{"compound": "Ba4GeSb", "space_group": "C2/c", "method": "r2SCAN", "plasma frequency [eV]": 1.53, "rms Fermi velocity [×10⁵ m/s]": 2.87, "resistivity times mean free path [×10⁻¹⁶ Ω m²]": 67.7, "lowest plasma frequency [eV]": 0.89, "highest plasma frequency [eV]": 2.23, "resistivity times mean free path along best axis [×10⁻¹⁶ Ω m²]": 34.8}
{"compound": "La2TiPt4Ge3", "space_group": "P-4m2", "method": "r2SCAN", "plasma frequency [eV]": 2.84, "rms Fermi velocity [×10⁵ m/s]": 3.12, "resistivity times mean free path [×10⁻¹⁶ Ω m²]": 21.6, "lowest plasma frequency [eV]": 1.38, "highest plasma frequency [eV]": 3.34, "resistivity times mean free path along best axis [×10⁻¹⁶ Ω m²]": 15.9}
{"compound": "Sc2MgNi3", "space_group": "P4/mmm", "method": "r2SCAN", "plasma frequency [eV]": 5.74, "rms Fermi velocity [×10⁵ m/s]": 5.72, "resistivity times mean free path [×10⁻¹⁶ Ω m²]": 8.74, "lowest plasma frequency [eV]": 5.48, "highest plasma frequency [eV]": 6.22, "resistivity times mean free path along best axis [×10⁻¹⁶ Ω m²]": 7.33}
{"compound": "Y2CoAgC", "space_group": "P4/mmm", "method": "r2SCAN", "plasma frequency [eV]": 3.12, "rms Fermi velocity [×10⁵ m/s]": 4.02, "resistivity times mean free path [×10⁻¹⁶ Ω m²]": 21.5, "lowest plasma frequency [eV]": 3.00, "highest plasma frequency [eV]": 3.35, "resistivity times mean free path along best axis [×10⁻¹⁶ Ω m²]": 20.3}
{"compound": "Ba3CuGa2", "space_group": "C2/c", "method": "r2SCAN", "plasma frequency [eV]": 2.22, "rms Fermi velocity [×10⁵ m/s]": 3.00, "resistivity times mean free path [×10⁻¹⁶ Ω m²]": 32.5, "lowest plasma frequency [eV]": 1.45, "highest plasma frequency [eV]": 2.99, "resistivity times mean free path along best axis [×10⁻¹⁶ Ω m²]": 18.9}
{"compound": "La5Ir2Sn", "space_group": "I4/mcm", "method": "r2SCAN", "plasma frequency [eV]": 2.26, "rms Fermi velocity [×10⁵ m/s]": 2.50, "resistivity times mean free path [×10⁻¹⁶ Ω m²]": 26.9, "lowest plasma frequency [eV]": 1.51, "highest plasma frequency [eV]": 2.55, "resistivity times mean free path along best axis [×10⁻¹⁶ Ω m²]": 21.8}
{"compound": "Ti8CoCu3", "space_group": "P4/mmm", "method": "r2SCAN", "plasma frequency [eV]": 3.21, "rms Fermi velocity [×10⁵ m/s]": 3.28, "resistivity times mean free path [×10⁻¹⁶ Ω m²]": 16.8, "lowest plasma frequency [eV]": 1.79, "highest plasma frequency [eV]": 3.72, "resistivity times mean free path along best axis [×10⁻¹⁶ Ω m²]": 12.3}
{"compound": "Sr2AgAu4Si3", "space_group": "P-4m2", "method": "r2SCAN", "plasma frequency [eV]": 4.67, "rms Fermi velocity [×10⁵ m/s]": 7.14, "resistivity times mean free path [×10⁻¹⁶ Ω m²]": 17.0, "lowest plasma frequency [eV]": 4.01, "highest plasma frequency [eV]": 4.96, "resistivity times mean free path along best axis [×10⁻¹⁶ Ω m²]": 14.8}
{"compound": "RhAu2Zn", "space_group": "P4/mmm", "method": "r2SCAN", "plasma frequency [eV]": 5.61, "rms Fermi velocity [×10⁵ m/s]": 5.99, "resistivity times mean free path [×10⁻¹⁶ Ω m²]": 10.1, "lowest plasma frequency [eV]": 5.34, "highest plasma frequency [eV]": 5.73, "resistivity times mean free path along best axis [×10⁻¹⁶ Ω m²]": 10.1}
{"compound": "RhPt2B", "space_group": "Cm", "method": "r2SCAN", "plasma frequency [eV]": 5.32, "rms Fermi velocity [×10⁵ m/s]": 4.87, "resistivity times mean free path [×10⁻¹⁶ Ω m²]": 8.98, "lowest plasma frequency [eV]": 4.25, "highest plasma frequency [eV]": 6.68, "resistivity times mean free path along best axis [×10⁻¹⁶ Ω m²]": 5.44}
{"compound": "Ca2Pd3Cu", "space_group": "R-3m", "method": "r2SCAN", "plasma frequency [eV]": 4.30, "rms Fermi velocity [×10⁵ m/s]": 6.02, "resistivity times mean free path [×10⁻¹⁶ Ω m²]": 16.9, "lowest plasma frequency [eV]": 4.15, "highest plasma frequency [eV]": 4.57, "resistivity times mean free path along best axis [×10⁻¹⁶ Ω m²]": 15.3}
{"compound": "Ni4Ge3Si", "space_group": "P2_1/m", "method": "r2SCAN", "plasma frequency [eV]": 5.08, "rms Fermi velocity [×10⁵ m/s]": 6.91, "resistivity times mean free path [×10⁻¹⁶ Ω m²]": 13.7, "lowest plasma frequency [eV]": 4.63, "highest plasma frequency [eV]": 5.32, "resistivity times mean free path along best axis [×10⁻¹⁶ Ω m²]": 11.4}